Simulation summary

MgNi₂P (No. 63) by r2SCAN => formation energy from the elements -0.54 eV/atom
Co₃CrHf₂ (No. 166) by r2SCAN => hafnium 5d density of states at the Fermi energy per eV per hafnium atom 0.61, chromium 3d density of states at the Fermi energy per eV per chromium atom 1.01, cobalt 3d density of states at the Fermi energy per eV per cobalt atom 0.67
InLaSnY (No. 38) by r2SCAN => bulk modulus 60 GPa
AgBr₂ (No. 129) by r2SCAN, for the best-conducting or the mean polarisation => photon energy at which the interband ε2 reaches 1 for the best-conducting or the mean polarization 3.57 eV, lowest plasmon resonance energy (max-conductivity or avg. polarization) 2.72 eV
HRhSiTh (No. 129) by r2SCAN => Im ε_inter at ħω = 3 eV 14, Im ε_inter at ħω = 5 eV 10
Cs₂Ca₂P₆O₁₈·2H₂O (No. 14) by r2SCAN => electron mass 16° off the ab-plane normal 0.50 m0, electron effective mass along b 0.52 m0, electron effective mass along a direction 16° from [100] 0.53 m0
YScIn2 (P4/mmm) by r2SCAN => plasma energy ħω_p 3.79 eV, rms electron group velocity at EF 4.75 ×10⁵ m/s, ρ·λ 18.7 ×10⁻¹⁶ Ω m², ωp,min 3.50 eV, largest principal plasma frequency 3.93 eV, resistivity–mean free path product along the best axis 17.8 ×10⁻¹⁶ Ω m²
Mg2Zn2Al (P4/mbm), (100) surface, 13.2 Å film by r2SCAN => surface formation energy 1.05 J m-2
BiCs₃O₄ (No. 2) by r2SCAN => hull distance 0.0 meV per atom, atomization energy per atom 3.35 eV/atom, ρ_calc 5.80 g/cm3, ΔHf (incl. SOC) -1.339 eV/atom
GeNiRh₂ (No. 225) by r2SCAN => V/N 13.0 Å3/atom
Cd₅S₄Te (No. 119) by HSE06 => theoretical Eg^dir 1.396 eV [measured: CdS0.8Te0.2 (alloy, wurtzite, P63mc): optical gap 2.0 eV (film, direct allowed transition, optical transmission)]
NiCo2O6 (C2/m) by r2SCAN+U+rVV10 => hole effective mass at 19° from [10−1] 1.8 m0, effective hole mass parallel to b 2.6 m0, hole effective mass at 22° from [101] 2.6 m0